Calculated properties

Task: estimate the DFT (PBEsol) result for Mo3Cu [Cmmm, No. 65].
Answer: lowest zone-center optical phonon frequency (negative if imaginary) 71.08 cm^-1, directionally averaged linear coefficient of thermal expansion (CTE) at 300 K 7.390 ×10⁻⁶ K⁻¹, Grüneisen coefficient at a temperature of 300 K 1.961, CP(T = 300 K) 96.44 J/(mol K) and entropy S at T = 298.15 K 125.12 J/(mol K)

Q: What does DFT (r2SCAN) give for L12 PdCu3?
A: The energy above the ground-state hull is 0.0 meV atom⁻¹, the cohesive energy per atom is 4.04 eV/atom, the density of states at the Fermi level is 0.37 per eV per atom, the γ_band is 3.48 mJ/(mol K²) and the crystal density is 9.96 g/cc.
As measured, PdCu3 (disordered fcc (A1), Fm-3m) has a Sommerfeld coefficient of 3.08 mJ/(mol K²).

Task: estimate the DFT (r2SCAN) result for TbRh2Ge2 [I4/mmm, No. 139].
Answer: vibrational entropy S_vib at T = 50 K 18.0 J/(mol K), vibrational entropy S_vib at T = 100 K 58.5 J/(mol K), vibrational entropy S_vib at T = 200 K 125.5 J/(mol K), vibrational entropy S_vib at T = 298 K 171.0 J/(mol K), vibrational entropy S_vib at T = 600 K 255.5 J/(mol K) and vibrational entropy S_vib at T = 1000 K 318.5 J/(mol K)

Q: What does r2SCAN, harmonic give for BaNb2O4 [Pbcm]?
A: The upper-to-lower edge frequency ratio of the lowest phonon band gap (r2SCAN, 1 if no gap) is 1.11, the zero-point energy EZP from r2SCAN phonons is 65.5 meV atom⁻¹ and the S_vib(298 K, r2SCAN) is 131.6 J/(mol K).

Q: What does DFT (r2SCAN) give for NbNi9Ga2 [P4/mmm]?
A: The energy above the ground-state hull is 0.0 meV atom⁻¹, the cohesive energy per atom is 4.80 eV/atom, the density of states at the Fermi level is 0.49 per eV per atom, the γ_band is 13.8 mJ/(mol K²) and the crystal density is 9.26 g/cc.

Task: estimate the PET-OMat, harmonic, on a structure that the potential relaxed and DFT didn't result for SrLa2MnO6 [P2_1/c, No. 14].
Answer: MLIP ratio of the top to the bottom of the first phonon gap (1 if gapless) 1, ZPE (MLIP) 53.6 meV atom⁻¹ and vibrational entropy at 298 K from a machine-learning potential 234 J/(mol K)

Q: What does PBEsol+DMFT give for Y6Ru8BiSb [P2/m]?
A: The electronic specific-heat coefficient γ is 22.03 mJ/(mol K²).

Task: estimate the DFT (r2SCAN) result for NaBa3TaO6 [R-3c].
Answer: vibrational entropy S_vib at T = 50 K 29 J/(mol K), vibrational entropy S_vib at T = 100 K 92 J/(mol K), vibrational entropy S_vib at T = 200 K 208 J/(mol K), vibrational entropy S_vib at T = 298 K 296 J/(mol K), vibrational entropy S_vib at T = 600 K 471 J/(mol K) and vibrational entropy S_vib at T = 1000 K 607 J/(mol K)

Task: estimate the DFT (r2SCAN) result for Ca2Ru2Zn [Immm, No. 71].
Answer: energy above the ground-state hull 9 meV atom⁻¹, cohesive energy per atom 3.75 eV/atom, density of states at the Fermi level 0.36 per eV per atom, γ_band 4.25 mJ/(mol K²) and crystal density 5.61 g/cc

Q: What does first-order quasi-harmonic phonons in HSE06 (with r2SCAN's k-mesh correction) give for Ca3MoO6 [R-3, No. 148]?
A: The orientationally averaged CLTE at T = 300 K calculated with HSE06 is 9.0 ×10⁻⁶ K⁻¹, the HSE06 average coefficient of linear thermal expansion between 300 and 1000 K is 10.4 ×10⁻⁶ K⁻¹, the thermodynamic Grüneisen parameter at 300 K calculated with the HSE06 hybrid functional is 1.29, the (∂P/∂T)_V at 300 K (HSE06) is 3.02 MPa/K, the HSE06 bulk modulus (Reuss average) at 300 K is 110.0 GPa and the constant-pressure heat capacity Cp at 300 K (HSE06) is 198 J/(mol K).

Q: What does PBEsol+DMFT give for Zr2VAlN2 [Imm2, No. 44]?
A: The electronic specific-heat coefficient γ is 14.508 mJ/(mol K²).

Q: What does r2SCAN, harmonic give for YAlN2 [Pna2_1, No. 33]?
A: The S_vib(298 K, r2SCAN) is 66.0 J/(mol K), the highest optical phonon frequency at the Gamma point calculated with r2SCAN without LO/TO splitting is 749 cm^-1, the largest imaginary phonon frequency (r2SCAN, given as negative, 0 if none) is 0 cm^-1, the lowest optical phonon frequency ω_opt(Γ) in r2SCAN (< 0 if imaginary) is 110 cm^-1, the average phonon frequency ⟨ω⟩ calculated with r2SCAN is 409 cm^-1 and the zero-point energy EZP from r2SCAN phonons is 76.0 meV atom⁻¹.

Task: estimate the DFT (r2SCAN) result for ScPtGa5 [P4/mmm, No. 123].
Answer: energy above the ground-state hull 26 meV atom⁻¹, cohesive energy per atom 3.97 eV/atom, density of states at the Fermi level 0.33 per eV per atom, γ_band 5.39 mJ/(mol K²), crystal density 8.09 g/cc and spin-orbit-corrected formation energy per atom -0.549 eV/atom

Task: estimate the r2SCAN+U result for CuCoO3 [R-3, No. 148].
Answer: vibrational entropy S_vib at T = 50 K 1.5 J/(mol K), vibrational entropy S_vib at T = 100 K 10.0 J/(mol K), vibrational entropy S_vib at T = 200 K 39.0 J/(mol K), vibrational entropy S_vib at T = 298 K 69.5 J/(mol K), vibrational entropy S_vib at T = 600 K 141.5 J/(mol K) and vibrational entropy S_vib at T = 1000 K 201.5 J/(mol K)

Q: What does DFT (r2SCAN) give for Zr2Sn [I4/mmm, No. 139]?
A: The entropy S at T = 298.15 K is 108.36 J/(mol K).

Task: estimate the PBEsol+DMFT result for TiCo2Sn [P4/mmm, No. 123] (-0.5% isotropic strain within the (001) plane).
Answer: electronic specific-heat coefficient γ 24.112 mJ/(mol K²)

Task: estimate the DFT (r2SCAN) result for Y2PtAl3 [P6_3/mmc, No. 194].
Answer: energy above the ground-state hull 47 meV atom⁻¹, cohesive energy per atom 4.98 eV/atom, density of states at the Fermi level 0.75 per eV per atom, γ_band 10.56 mJ/(mol K²), crystal density 6.51 g/cc and spin-orbit-corrected formation energy per atom -0.862 eV/atom

Q: What does r2SCAN+rVV10 give for non-crystalline (SiO2)0.679(La2O3)0.212(SrO)0.109 (remark: a learned potential made the glass)?
A: The phonon entropy Sph (T = 300 K) is 2.30 k_B per atom and the zero-point energy is 82.7 meV atom⁻¹.

Q: What does PBEsol+DMFT give for the (100) surface plane of HfCoSi [P4/nmm, No. 129] (5.5 Å slab)?
A: The electronic specific-heat coefficient γ is 11.934 mJ/(mol K²).

Q: What does PBEsol+DMFT give for Ni3CuSn2 [P6/mmm]?
A: The electronic specific-heat coefficient γ is 7.608 mJ/(mol K²).

Task: estimate the DFT (r2SCAN) result for MgNi9Sb2 [P4/mmm, No. 123].
Answer: energy above the ground-state hull 59 meV atom⁻¹, cohesive energy per atom 4.15 eV/atom, density of states at the Fermi level 0.47 per eV per atom, γ_band 13.3 mJ/(mol K²), crystal density 8.97 g/cc and spin-orbit-corrected formation energy per atom -0.091 eV/atom

Q: What does DFT (r2SCAN) give for TaNb4S8 [P6_3/mmc, No. 194]?
A: The energy above the ground-state hull is 14 meV atom⁻¹, the cohesive energy per atom is 5.71 eV/atom, the density of states at the Fermi level is 0.26 per eV per atom, the γ_band is 7.9 mJ/(mol K²), the crystal density is 5.57 g/cc and the spin-orbit-corrected formation energy per atom is -1.297 eV/atom.

Q: What does DFT (r2SCAN) give for La2Pd6Ga [P-3m1, No. 164]?
A: The energy above the ground-state hull is 13 meV atom⁻¹, the cohesive energy per atom is 4.78 eV/atom, the density of states at the Fermi level is 0.26 per eV per atom, the γ_band is 5.58 mJ/(mol K²) and the crystal density is 9.56 g/cc.

Q: What does DFT (r2SCAN) give for Mg13Au2 [P-1, No. 2]?
A: The energy above the ground-state hull is 54 meV atom⁻¹, the cohesive energy per atom is 2.12 eV/atom, the density of states at the Fermi level is 0.35 per eV per atom, the γ_band is 12.4 mJ/(mol K²), the crystal density is 3.61 g/cc and the spin-orbit-corrected formation energy per atom is -0.187 eV/atom.